crystal	symmetry	functional	remark	asymptotic Curie temperature [K]
AlCoF6Li	P42nm	r2SCAN+U	-	-0.98
Ba2Fe2P2N	C2/m	DFT (r2SCAN)	-	-1530
Ti8WBi2	C2/m	DFT (r2SCAN)	With all its spins parallel, the crystal lies 16 meV per spin above this order in r2SCAN, which is far less than in the model. So its spins don't follow the model, and none of these values can be relied on	-118
CaCuO4Pt	Imma	r2SCAN+U	-	10
CuIr2Ni	C2/m	DFT (r2SCAN)	-	275
FeIn2Zr6	P-62m	DFT (r2SCAN)	-	297
GaTiV4	Cmmm	DFT (r2SCAN)	The state that began with all its spins parallel has lost its moments, and lies 35 meV per spin above this order in r2SCAN, which is far less than parallel spins do in the model. So its spins don't follow the model, and none of these values can be relied on	-1380
GdO8P2Y	I-4m2	DFT (r2SCAN)	-	-0.15
Cl8Cu2RbTh	P-1	r2SCAN+U+rVV10	-	259
MnO4Sn	I41md	r2SCAN+U	-	-26
AgF6HMn	P1	r2SCAN+U	-	-295
Cl6InLiMn	P42nm	r2SCAN+U	-	-8.5
BCCoHf	P4/nmm	DFT (r2SCAN)	-	13
F6GaMnTl	P312	r2SCAN+U	-	0.010
Tc(HF2)F4	P-1	r2SCAN+rVV10	-	6.6
F5Ni3O	Amm2	r2SCAN+U	-	132